{"formula": "Au4SnSiBi4", "sg": "Pm", "xc": "DFT-PBEsol", "Sn–neighbour distance averaged over the 3 closest atoms [Å]": 2.743, "Si–neighbour distance averaged over the 3 closest atoms [Å]": 2.467}